First-principles data

GGA-PBEsol predicts that Ti3Mo5 (P-4m2) has a volume of the unit cell of 122.6 Å³ and a number of formula units Z of 1.

r²SCAN gives SrCa(SO<sub>4</sub>)<sub>2</sub> (P-3m1) a volume of the unit cell of 177.8 Å³, a number of formula units Z of 1 and a volume per atom of 14.82 Å³.

PET-OMat-S (machine-learned potential) predicts that CdAg (P-6m2) has a volume of the unit cell (Z = 1) of 39.25 Å³.

GGA-PBE gives LaNaO2 (R-3m) a volume of the unit cell (hexagonal axes) of 244.2 Å³ and a number of atoms in the cell of 12.